Computed values

Hf2Mn3Si (No. 166) | r2SCAN | gain of the unstrained order over the lowest collinear one: 0.0 meV per magnetic atom